DFT results

When BaB2C2 (P4/mbm) is calculated with r2SCAN meta-GGA, the states at the Fermi level per eV per atom of its element (Ba 5d) is 0.041, the states at the Fermi level per eV per atom of its element (B 2p) is 0.015 and the states at the Fermi level per eV per atom of its element (C 2p) is 0.069.

When Ta5Nb2 (I4/mmm) is calculated with r2SCAN meta-GGA, the states at the Fermi level per eV per atom of its element (Ta 5d) is 1.08 and the states at the Fermi level per eV per atom of its element (Nb 4d) is 1.12.

We ran r2SCAN meta-GGA on ZrCo2Al5 (I4/mmm) and found that its states at the Fermi level per eV per atom of its element (Zr 4d) is 0.81, its states at the Fermi level per eV per atom of its element (Co 3d) is 0.67 and its states at the Fermi level per eV per atom of its element (Al 3p) is 0.15.

When BiTi4N2S (P-6m2) is calculated with r2SCAN meta-GGA, the states at the Fermi level per eV per atom of its element (Bi 6s) is 0.013, the states at the Fermi level per eV per atom of its element (Bi 6p) is 0.37, the states at the Fermi level per eV per atom of its element (Ti 3d) is 0.75, the states at the Fermi level per eV per atom of its element (N 2p) is 0.054 and the states at the Fermi level per eV per atom of its element (S 3p) is 0.074.

When BaPdAl3 (Cmcm) is calculated with r2SCAN meta-GGA, the states at the Fermi level per eV per atom of its element (Ba 5d) is 0.43, the states at the Fermi level per eV per atom of its element (Pd 4d) is 0.16 and the states at the Fermi level per eV per atom of its element (Al 3p) is 0.33.

We ran r2SCAN meta-GGA on HoCo2B2 (I4/mmm) and found that its states at the Fermi level per eV per atom of its element (Ho 5d) is 0.31, its states at the Fermi level per eV per atom of its element (Co 3d) is 0.35 and its states at the Fermi level per eV per atom of its element (B 2p) is 0.15.

We ran r2SCAN meta-GGA on SrPd3Sn (Imma) and found that its states at the Fermi level per eV per atom of its element (Sr 4d) is 0.21, its states at the Fermi level per eV per atom of its element (Pd 4d) is 0.26, its states at the Fermi level per eV per atom of its element (Sn 5s) is 0.037 and its states at the Fermi level per eV per atom of its element (Sn 5p) is 0.73.

We ran r2SCAN meta-GGA on Ca4AgGa3 (Pmm2) and found that its states at the Fermi level per eV per atom of its element (Ca 3d) is 0.46, its states at the Fermi level per eV per atom of its element (Ag 4d) is 0.052, its states at the Fermi level per eV per atom of its element (Ga 4s) is 0.028 and its states at the Fermi level per eV per atom of its element (Ga 4p) is 0.70.